Q: What does HSE give for the (010) surface of Ga2Si2O7 (P21/c) (4.7 Å film)?
A: The surface electron affinity χ is 4.28 eV.

Q: What does r²SCAN give for MgRh2Y (P4/mmm)?
A: The E_form is -0.70 eV per atom.

Task: estimate the r²SCAN result for Mg3Sr2Zn2 (C2/m).
Answer: C_abs/V of a small sphere in water (400–700 nm) 24 μm²/μm³ and C_abs/V of a small sphere in water (700–1350 nm) 4.5 μm²/μm³

Task: estimate the r2SCAN+rVV10 result for Br10RbRe3 (C2/m).
Answer: E_form -0.67 eV per atom

Task: estimate the r²SCAN result for AlO4Ta (Pbcn) (at 600 K).
Answer: 50% thermal conductivity accumulation frequency 93 cm^-1 and 90% thermal conductivity accumulation frequency 325 cm^-1

Task: estimate the r2SCAN+rVV10 result for Ba2RhGa (R3m).
Answer: unscreened free-electron (Drude) plasma energy 2.32 eV, minimum unscreened plasma energy over polarizations 1.64 eV, lowest plasmon energy 5.70 eV, negative of the ratio of the real to the imaginary part of the permittivity at 633 nm 0.06, fraction of incident sunlight absorbed by an opaque specimen 47 % and T_lum (film thickness 10 nm) 36 %

Q: What does DFT-LDA give for Al3As2P (I-4m2)?
A: The minimum optical phonon frequency ω_min at the Γ point (imaginary modes negative) is 92.37 cm^-1.

Q: What does r²SCAN give for cubic Nd2O3 (remark: 4f levels left out)?
A: The E_hull is 0.0 meV per atom and the volumetric mass density is 6.47 g/cm³.
Experimentally, it has a density of 6490 kg/m³, or 6.49 g/cm³ (cubic).

Q: What does GGA-PBEsol give for Fe2NiPtV (P2/m) (1 + 1 superlattice) (remark: doubtful)?
A: The magnetic moment is 0.86 μB per atom.

Q: What does r²SCAN give for Ge3La2Mn (Fmmm)?
A: The electric field gradient (EFG) V_zz at manganese nuclei is 4.98 ×10²¹ V/m², the electric field gradient asymmetry η at the manganese nucleus is 0.07, the magnitude of C_Q(Mn) is 39.7 MHz and the maximum manganese nuclear quadrupole resonance (NQR) frequency is 11.9 MHz.

Q: What does r²SCAN give for Ba6PdAg5 (Cmmm)?
A: The CIELAB lightness is 71, the CIELAB a* is -4, the colour coordinate b* is -7 and the C*_ab is 8.

Q: What does r2SCAN+U give for KO11V6 (P21)?
A: The bulk-to-shear modulus ratio is 2.46, the longitudinal speed of sound is 7.80 km s⁻¹, the transverse sound velocity is 4.01 km s⁻¹, the mean acoustic wave velocity is 4.49 km s⁻¹, the θ_Debye is 608 K and the minimal lattice thermal conductivity (k_min) is 1.8 W/(m K).

Task: estimate the r²SCAN result for Ag8Se (I4/mmm).
Answer: reflectance at 450 nm 56 %, reflectance at 550 nm 63 %, reflectance at 633 nm 61 % and reflectance at 650 nm 62 %

Task: estimate the r2SCAN+U result for F3MnNa (Pnma).
Answer: volumetric mass density 3.55 g/cm³ and E_hull (compound itself excluded from the hull) -8 meV per atom
Experimentally, it has a density of 3.48 g/cm³.

Task: estimate the r2SCAN+rVV10 result for NaSbTeSe (R3m).
Answer: E_hull 15 meV per atom, cohesive energy E_c 2.91 eV per atom, volumetric mass density 5.18 g/cm³ and formation energy with SOC -0.618 eV per atom

Q: What does r2SCAN+rVV10 give for amorphous Ta-Hf-Ti-Ge-O (cation ratio Ta:Hf:Ti:Ge = 31:28:21:20) (remark: a learned potential made the glass)?
A: The dielectric constant (electronic part) is 4.09 and the ε_s is 15.6.